First-principles data

When CrNiF₆ (I4/m) is calculated with HSE06, the magnetic moment per formula unit is 4.0 μB.
We ran r2SCAN-L on CoCu₃ (Pmmm) (remark: another spin order may be lower) and found that its total magnetic moment is 1.63 μB per formula unit.
When CaCd2 (Imma) is calculated with r2SCAN, the total spin moment is 0.00 μB/formula unit.
We ran rev-vdW-DF2+SOC on CuPt₂Co (Pmmm) and found that its magnetic moment per formula unit is 2.49 μB.
When BaMgSiSe4 (Ama2) is calculated with PBE, the total magnetic moment is 0.00 μB/formula unit.
When cubic CsMnF3 (Pm-3m) is calculated with r2SCAN+U, the magnetic moment is 0.00 μB/formula unit.
We ran r2SCAN on Pt₁₃Cr₃ (Amm2) (remark: not the ground state) and found that its total spin moment per formula unit is 8.71 μB.
We ran PBE on Mn₂ZnSe₄ (Fd-3m) and found that its total spin moment per formula unit is 7.89 μB.